| compound | space group | method | result |
|---|---|---|---|
| trigonal Sr₂Bi₂Te₅ (strontium bismuth telluride) | P3̄m1 | r2SCAN+rVV10 | conventional cell volume 323.6 Å³; number of formula units Z 1 |
| AsAgSe2 | R-3m | r2SCAN+D3(BJ) | cell volume (hexagonal axes, 12 atoms) 251.8 Å³ |
| trigonal Na₂MoF₆ (sodium molybdenum fluoride) | P3̄1m | r2SCAN | unit cell volume 119.3 Å³; number of atoms in the cell 9 |
| CaGeI4 | C2/m | HSE06+D3 | cell volume V (Z = 2) 432.1 Å³ |
| tetragonal WAg₂Cu intermetallic | P4/mmm | r2SCAN | cell volume V 61.24 Å³; number of formula units Z 1 |
| tetragonal Ta₃MoC₄ (tantalum molybdenum carbide) | I4/mmm | PET-OMAD-S (machine-learned potential) | unit cell volume 172.2 Å³; number of atoms in the cell 16 |
| HfZr2TiO8 | P-1 | SevenNet-l3i5+D3(BJ) (machine-learned potential) | unit cell volume (12 atoms) 147.7 Å³ |
| trigonal TiWC (titanium tungsten carbide) | P3m1 | LDA | cell volume 36.35 Å³; number of atoms in the cell 3 |
| orthorhombic YbAlB₄ (ytterbium aluminum boride) | Cmmm | r2SCAN | unit cell volume (Z = 4) 237.6 Å³ |
| rhombohedral HfWVC₂ (hafnium tungsten vanadium carbide) | R3m | r2SCAN | unit cell volume (hexagonal axes) 180.1 Å³; number of atoms in the cell 15 |
| tetragonal TiTaO₄ (titanium tantalum oxide) | P4̄m2 | MACE-MPA-0 (machine-learned potential) | volume of the conventional unit cell 63.23 Å³; number of formula units Z 1; volume per atom 10.54 Å³ |
| TTCP (TTCP) | - | r2SCAN | cell volume (Z = 4) 788.4 Å³ |
| rhombohedral TaSiC₂ | R3m | PBEsol | unit cell volume (hexagonal axes, Z = 3) 146.0 Å³; volume per atom 12.17 Å³ |
| tetragonal La₃O₄Br | P4/mmm | r2SCAN | cell volume 160.6 Å³; number of atoms in the cell 8; volume per atom 20.08 Å³ |
| TaNb5InSb | Pmm2 | r2SCAN | cell volume 148.5 Å³; number of formula units Z 1 |
| cubic LiHfRhGe (lithium hafnium rhodium germanide) | F4̄3m | MS2 | unit cell volume 234.8 Å³; number of formula units Z 4; volume per atom 14.67 Å³ |
| monoclinic rubidium dititanate (Rb₂Ti₂O₅) | C2/m | r2SCAN+rVV10 | cell volume V 294.1 Å³; number of formula units Z 2 |
| rhombohedral Ru₂CoNi₂Si₁₀ (ruthenium cobalt nickel silicide) | R3m | PET-OMat-S (machine-learned potential) | volume of the conventional unit cell (hexagonal axes) 630.1 Å³; number of atoms in the cell 45; volume per atom 14.00 Å³ |
| tetragonal Zr₈FeNi₃ intermetallic | P422 | r2SCAN | conventional cell volume (12 atoms) 220.3 Å³; volume per atom 18.36 Å³ |
| monoclinic KMoF₄ (potassium molybdenum fluoride) | P2₁/c | r2SCAN+U | unit cell volume (Z = 2) 188.0 Å³; volume per atom 15.67 Å³ |
| orthorhombic Ba₄AsBr₂Cl₃ | Imm2 | r2SCAN | cell volume 767.4 Å³; number of formula units Z 2 |
| Heusler Zr₂TiAl | - | r2SCAN+D3(BJ)-ATM | cell volume (Z = 4) 318.2 Å³ |
| hexagonal nickel monoboride (NiB) | P6₃/mmc | mBEEF | unit cell volume (4 atoms) 33.37 Å³ |
| tetragonal Ti₂ZnIn intermetallic | P4/mmm | r2SCAN | unit-cell volume 69.40 Å³; number of atoms in the cell 4 |
| orthorhombic Pd₅Bi intermetallic | Cmme | MACE-MPA-0 (machine-learned potential) | cell volume V 405.1 Å³; number of formula units Z 4 |
| orthorhombic Nb₂PtNi intermetallic | Cmmm | HISS | cell volume V (8 atoms) 119.2 Å³ |
| cubic Ca₃LaFe₄Sn₁₂ intermetallic | Pm3̄n | r2SCAN | conventional cell volume (40 atoms) 920.4 Å³ |
| tetragonal Ir₅Ni intermetallic | P4/mmm | HISS | cell volume V 79.56 Å³; number of atoms in the cell 6; volume per atom 13.26 Å³ |
| FeAgZn6 | P4/mmm | r2SCAN | cell volume (8 atoms) 111.8 Å³ |
| cubic hydrogen bromide (HBr) | Fm3̄m | r2SCAN+D3(BJ) | volume of the unit cell 113.3 Å³; number of formula units Z 4; volume per atom 14.17 Å³ |
| Ga3Al2InN3P3 | P31m | PET-MAD-S 1.6 (machine-learned potential) | unit cell volume 190.2 Å³; number of formula units Z 1 |
| orthorhombic BaTa₃NbO₆ (barium tantalum niobium oxide) | Pmmm | PBEsol | unit-cell volume 141.3 Å³; number of atoms in the cell 11 |